[r²SCAN+rVV10] Ba2TlSn4Bi (R-3m, #166): volume = 33.5 Å³/atom
[r2SCAN] ZrNi2Si2 (Fmmm, #69): computed band gap = 0.00 eV
[Boltzmann equation in r²SCAN] Li2UO4 (Pbam), temperature: 300: mean lattice thermal conductivity at 300 K by the Boltzmann equation in r2SCAN = 9.62 W/(m K), share of the lattice thermal conductivity that is tunnelling between modes at 300 K by the Boltzmann equation in r2SCAN = 4 %
[a study of an altermagnet's splitting in HSE06 (with r²SCAN's k-mesh correction)] CoCrO(AsO4) (C2/c, #15): mean altermagnetic splitting in HSE06 = 0.086 eV
[MEAM (force field)] rock-salt TiC, uniaxial strain ε = -0.5% along [111]: energy relative to the unstrained cell = 0.279 meV/atom, uniaxial stress, positive in tension = -1.654 GPa
[HSE06] AgCdI3 (Cc, #9): computed band gap = 2.93 eV
[PBE+D3(BJ)] NbSSe (R3m, #160), 2D form, 1 monolayer: cleavage energy = 0.58 J/m2
[PBEsol, at 300 K with vibrations] LiNO3 (R-3c, #167): volume at 300 K with vibrations by PBEsol = 10.01 Å³ per atom